Calculated properties

BiAs3Se6 (P21/m) | r²SCAN+rVV10 | CV,m at 50 K 110 J/(mol K) | CV,m at 100 K 189 J/(mol K) | CV,m at 200 K 231 J/(mol K) | CV,m at 298 K 241 J/(mol K) | CV,m at 600 K 247 J/(mol K) | CV,m at 1000 K 249 J/(mol K)
ordered Ba₀.₂Sr₀.₈S (Immm) | r²SCAN+rVV10 | CV,m at 50 K 15.2 J/(mol K) | CV,m at 100 K 33.2 J/(mol K) | CV,m at 200 K 44.4 J/(mol K) | CV,m at 298 K 47.4 J/(mol K) | CV,m at 600 K 49.2 J/(mol K) | CV,m at 1000 K 49.6 J/(mol K)
B2 AuZn (Pm-3m) | r²SCAN | CV,m at 50 K 28.0 J/(mol K) | CV,m at 100 K 41.4 J/(mol K) | CV,m at 200 K 47.4 J/(mol K) | CV,m at 298 K 48.8 J/(mol K) | CV,m at 600 K 49.6 J/(mol K) | CV,m at 1000 K 49.8 J/(mol K) [expt.: heat capacity 52.6 J/(mol K) (298 K)]
orthorhombic NiGe (Pnma) | r²SCAN | CV,m at 50 K 10.2 J/(mol K) | CV,m at 100 K 28.8 J/(mol K) | CV,m at 200 K 42.6 J/(mol K) | CV,m at 298 K 46.4 J/(mol K) | CV,m at 600 K 49.0 J/(mol K) | CV,m at 1000 K 49.6 J/(mol K)
Na4Al3Si3O12 (P-43n) | r²SCAN | CV,m at 50 K 62 J/(mol K) | CV,m at 100 K 161 J/(mol K) | CV,m at 200 K 293 J/(mol K) | CV,m at 298 K 372 J/(mol K) | CV,m at 600 K 482 J/(mol K) | CV,m at 1000 K 521 J/(mol K)
SiTe2 (Ibam) | r²SCAN+rVV10 | CV,m at 50 K 33.9 J/(mol K) | CV,m at 100 K 48.6 J/(mol K) | CV,m at 200 K 63.3 J/(mol K) | CV,m at 298 K 68.7 J/(mol K) | CV,m at 600 K 73.2 J/(mol K) | CV,m at 1000 K 74.1 J/(mol K)
Hf2ZrC3 (P-3m1) | r²SCAN | CV,m at 50 K 16.2 J/(mol K) | CV,m at 100 K 47.4 J/(mol K) | CV,m at 200 K 88.2 J/(mol K) | CV,m at 298 K 112.8 J/(mol K) | CV,m at 600 K 138.0 J/(mol K) | CV,m at 1000 K 145.2 J/(mol K)
BaZnOTe (P6₃mc) | r²SCAN+rVV10 | CV,m at 50 K 38.4 J/(mol K) | CV,m at 100 K 64.8 J/(mol K) | CV,m at 200 K 84.8 J/(mol K) | CV,m at 298 K 92.0 J/(mol K) | CV,m at 600 K 97.6 J/(mol K) | CV,m at 1000 K 98.8 J/(mol K)